Computed values

We ran r2SCAN+rVV10 on CuPI5 in P1 and found that its unit cell volume is 989.2 Å³ and its number of atoms in the cell is 28.